compound, space group, functional, result
La8Ir5Ag, "I-4, #82", r2SCAN meta-GGA, mean Bader atomic volume of lanthanum 22.9 Å^3; mean Bader atomic volume of iridium 32.1 Å^3; mean Bader atomic volume of silver 30.3 Å^3
MgCo2Ga2, "P4/m, #83", r2SCAN meta-GGA, mean Bader atomic volume of magnesium 5.8 Å^3; mean Bader atomic volume of cobalt 15.8 Å^3; mean Bader atomic volume of gallium 15.0 Å^3
Fe6O5F7, "P1, #1", r2SCAN+U, mean Bader atomic volume of iron 8.0 Å^3; mean Bader atomic volume of oxygen 13.3 Å^3; mean Bader atomic volume of fluorine 12.3 Å^3
Mn2SnF8, "C2/m, #12", r2SCAN+U, mean Bader atomic volume of manganese 10.1 Å^3; mean Bader atomic volume of tin 9.2 Å^3; mean Bader atomic volume of fluorine 13.7 Å^3
NbNi2B2, "I4/mmm, #139", r2SCAN meta-GGA, mean Bader atomic volume of niobium 11.7 Å^3; mean Bader atomic volume of nickel 9.9 Å^3; mean Bader atomic volume of boron 8.4 Å^3
Ta3Ru5B2, "P4/mbm, #127", r2SCAN meta-GGA, mean Bader atomic volume of tantalum 13.0 Å^3; mean Bader atomic volume of ruthenium 15.7 Å^3; mean Bader atomic volume of boron 7.3 Å^3
Tl2HgZrCl6, "R3, #146", r2SCAN+rVV10, mean Bader atomic volume of thallium 31.3 Å^3; mean Bader atomic volume of mercury 46.9 Å^3; mean Bader atomic volume of zirconium 11.6 Å^3; mean Bader atomic volume of chlorine 31.8 Å^3
ThPu2N4, Cmcm, r2SCAN meta-GGA, mean Bader atomic volume of thorium 18.5 Å^3; mean Bader atomic volume of plutonium 16.7 Å^3; mean Bader atomic volume of nitrogen 13.7 Å^3
Sr3Gd4O9, "R3, #146", r2SCAN meta-GGA, mean Bader atomic volume of strontium 18.4 Å^3; mean Bader atomic volume of gadolinium 15.2 Å^3; mean Bader atomic volume of oxygen 16.9 Å^3
CdGaCrO4, Imma, r2SCAN+U, mean Bader atomic volume of cadmium 16.2 Å^3; mean Bader atomic volume of gallium 7.3 Å^3; mean Bader atomic volume of chromium 8.0 Å^3; mean Bader atomic volume of oxygen 12.1 Å^3
Li3PaSn2Te6, "C2/m, #12", r2SCAN+rVV10, mean Bader atomic volume of lithium 4.4 Å^3; mean Bader atomic volume of protactinium 22.3 Å^3; mean Bader atomic volume of tin 24.7 Å^3; mean Bader atomic volume of tellurium 44.0 Å^3
CuMnSe4, P21/c, r2SCAN meta-GGA, mean Bader atomic volume of copper 12.5 Å^3; mean Bader atomic volume of manganese 12.2 Å^3; mean Bader atomic volume of selenium 24.4 Å^3
Y2Ti4Si3N3, "C2/c, #15", r2SCAN meta-GGA, mean Bader atomic volume of yttrium 14.2 Å^3; mean Bader atomic volume of titanium 9.5 Å^3; mean Bader atomic volume of silicon 21.1 Å^3; mean Bader atomic volume of nitrogen 12.2 Å^3
SbAs3, "Pmm2, #25", r2SCAN meta-GGA, mean Bader atomic volume of antimony 25.6 Å^3; mean Bader atomic volume of arsenic 24.0 Å^3
YMn4S8, "R-3m, #166", r2SCAN meta-GGA, mean Bader atomic volume of yttrium 14.6 Å^3; mean Bader atomic volume of manganese 9.7 Å^3; mean Bader atomic volume of sulfur 27.3 Å^3
Hf3Co2Zn, "P4/mmm, #123", r2SCAN meta-GGA, mean Bader atomic volume of hafnium 14.9 Å^3; mean Bader atomic volume of cobalt 18.0 Å^3; mean Bader atomic volume of zinc 18.5 Å^3
SrPd2Au4, "I4/mmm, #139", r2SCAN meta-GGA, mean Bader atomic volume of strontium 16.6 Å^3; mean Bader atomic volume of palladium 16.9 Å^3; mean Bader atomic volume of gold 20.9 Å^3
Ca3Ru2O7, "P2/c, #13", r2SCAN meta-GGA, mean Bader atomic volume of calcium 11.9 Å^3; mean Bader atomic volume of ruthenium 10.4 Å^3; mean Bader atomic volume of oxygen 12.7 Å^3
Rh3Ir2Cu, "P4/mmm, #123", r2SCAN meta-GGA, mean Bader atomic volume of rhodium 13.7 Å^3; mean Bader atomic volume of iridium 14.7 Å^3; mean Bader atomic volume of copper 10.9 Å^3
BaSrNiO4, "I4mm, #107", r2SCAN+U, mean Bader atomic volume of barium 21.8 Å^3; mean Bader atomic volume of strontium 16.6 Å^3; mean Bader atomic volume of nickel 7.2 Å^3; mean Bader atomic volume of oxygen 12.9 Å^3
Zr4CuO2, "Cmcm, #63", r2SCAN meta-GGA, mean Bader atomic volume of zirconium 15.8 Å^3; mean Bader atomic volume of copper 21.4 Å^3; mean Bader atomic volume of oxygen 10.8 Å^3
C12H8CuN5S2, "P-1, #2", r2SCAN+rVV10, mean Bader atomic volume of copper 13.2 Å^3; mean Bader atomic volume of carbon 10.0 Å^3; mean Bader atomic volume of nitrogen 16.9 Å^3; mean Bader atomic volume of hydrogen 6.3 Å^3; mean Bader atomic volume of sulfur 24.3 Å^3
SrCe2PN5, I4/mcm, r2SCAN meta-GGA, mean Bader atomic volume of strontium 15.7 Å^3; mean Bader atomic volume of cerium 15.9 Å^3; mean Bader atomic volume of phosphorus 3.8 Å^3; mean Bader atomic volume of nitrogen 13.8 Å^3
Ti5CoNi4, P4/mmm, r2SCAN meta-GGA, mean Bader atomic volume of titanium 10.2 Å^3; mean Bader atomic volume of cobalt 16.2 Å^3; mean Bader atomic volume of nickel 16.8 Å^3